- LiH (P63/mmc), temperature: 600, doping: 20: r2SCAN with spin-orbit coupling transport effective mass of electrons for n = 10²⁰ cm⁻³ at 600 K 0.61 m_e, n-type PF_max (600 K, τ = 10 fs) 31.5 μW/(cm K²), best-axis power factor S²σ at optimal electron doping at 600 K for a relaxation time of 10 fs 36.7 μW/(cm K²), conductivity effective mass at a hole concentration of 10²⁰ cm⁻³ and 600 K 1.27 m_e, peak thermoelectric power factor (PF) for holes at 600 K with a constant relaxation time of 10 fs 70.7 μW/(cm K²), best-axis power factor S²σ at optimal hole doping at 600 K for a relaxation time of 10 fs 107.3 μW/(cm K²)
- SrMgAsH (P3m1), temperature: 600, doping: 20: r²SCAN transport effective mass of electrons for n = 10²⁰ cm⁻³ at 600 K 0.40 m_e, Fermi surface complexity factor at 600 K for an electron concentration of 10²⁰ cm⁻³ 6.4, best-axis power factor S²σ at optimal electron doping at 600 K for a relaxation time of 10 fs 65.1 μW/(cm K²), conductivity effective mass at a hole concentration of 10²⁰ cm⁻³ and 600 K 0.67 m_e, Nv*K* for holes (p = 10²⁰ cm⁻³, T = 600 K) 0.9, best-axis power factor S²σ at optimal hole doping at 600 K for a relaxation time of 10 fs 10.3 μW/(cm K²)